Simulation summary

* BaCaOsO6 in P312, 189Os Mössbauer spectrum: DFT (r2SCAN) osmium isomer shift δIS (rel. to Ir-189 source) -2.80 mm/s